At the r2SCAN level, trigonal germanium ditelluride (GeTe$_2$) (P$\bar{3}$m1, no. 164) (wavelength: 633, thickness: 10) shows an average C$_{abs}$/V of a small sphere in water (λ = 400–700 nm) of 14.3 μm² per μm³, an average C$_{abs}$/V of a small sphere in water (λ = 700–1350 nm) of 1.3 μm² per μm³ and a mean interband contribution to Im ε between 800 and 2500 nm of 55.8.